| formula | symmetry | system | method | average κL at 300 K (HSE06, BTE) [W/m·K] | lattice thermal conductivity along the least conductive direction at 300 K (BTE, HSE06) [W/m·K] | ratio of κL along the most conductive direction to that along the least conductive at 300 K (Boltzmann transport, HSE06) | avg. phonon linewidth/frequency (300 K, BTE, HSE06) [%] | relative coherence contribution to the lattice thermal conductivity at 300 K (BTE, HSE06) [%] |
|---|---|---|---|---|---|---|---|---|
| Mg2CdZnSe4 | I-42m | temperature: 300 | Boltzmann equation in the hybrid HSE06 | 7.91 | 6.79 | 1.25 | 0.86 | 1.12 |
| tetragonal barium hafnium oxide Ba4Hf3O10 | I4/mmm, tetragonal | temperature: 300 | Boltzmann equation in the hybrid HSE06 | 3.88 | 2.44 | 1.89 | 2.81 | 13.07 |
| hexagonal PbYBi3Si3O13 | P63, hexagonal | temperature: 300 | Boltzmann equation in the hybrid HSE06 | 1.02 | 1.00 | 1.03 | 5.62 | 57.70 |